Formula  Symmetry  Case  Functional  Remark  Result
orthorhombic Cu1 K1 Nd2 S4  Cmcm  -  r2SCAN  4f levels left out  calculated smallest direct gap 1.15 eV
tetragonal Ca1 Cs2 I4  I4/mmm  -0.8% (001) biaxial strain  PET-MAD-S 1.6 (machine-learned potential)  -  cell volume per atom 51.1 Å3/atom
orthorhombic Sc3 Se2 Si1  Immm  -  r2SCAN  -  interband imaginary permittivity ε″ at 0.5 eV 4.1; interband imaginary permittivity ε″ at 0.75 eV 3.2; interband imaginary permittivity ε″ at 1 eV 4.3; interband imaginary permittivity ε″ at 1.25 eV 5.6; interband imaginary permittivity ε″ at 1.5 eV 7.4; interband imaginary permittivity ε″ at 2 eV 11
spinel MgGa2O4  Fd-3m  -  r2SCAN + SOC  -  SOC-corrected r2SCAN band gap 4.10 eV
HfSeH2  R3m  -  MACE-MPA-0 (machine-learned potential)  -  enthalpy of formation -0.81 eV per atom
orthorhombic Co6 Cu1 Ti5  Immm  -  PBEsol  -  θD from the mean sound velocity 383.9 K
BaMg2Ti2O7  Imm2  (110) surface, ending in half a plane of O over Ba, from the bulk band edges  r2SCAN  -  surface ionisation energy 4.06 eV
γ-Ca2SiO4  -  temperature: 300 K  r2SCAN  -  median phonon mean free path for heat conduction 30 nm; median velocity of the phonons responsible for heat conduction 3.7 km s⁻¹; median τph (heat carriers) 8.1 ps